DFT results

r²SCAN run on orthorhombic Ni₂CrS₄ (Imma, #74) finished: largest site-resolved magnetic moment = 2.56 μ_B, saturation magnetic polarisation J_s = 0.22 T, absolute value of the spin polarization at E_F = 69 %
r2SCAN+rVV10 run on ReBrCl3 (Pbca) finished: largest site-resolved magnetic moment = 1.61 μ_B, saturation magnetic polarisation J_s = 0.00 T, magnetic energy difference ΔE = E_other − E_FM (lowest-energy other order) = -18 meV per magnetic atom